Calculated properties

1. ZnGaAsS [R3m, rhombohedral]: DFT (r2SCAN) conventional cell volume (hexagonal axes, Z = 3) 255.2 Å³
2. CdZn2SSe2 [Cm, monoclinic]: DFT (r2SCAN) conventional cell volume (12 atoms) 281.2 Å³
3. Lu3In5 [Cmmm]: DFT-PBEsol conventional cell volume 376.7 Å³, number of atoms in the cell 16
4. intermetallic SrCuBi [P6_3/mmc, hexagonal]: DFT (r2SCAN) conventional cell volume (6 atoms) 166.2 Å³, volume per atom 27.70 Å³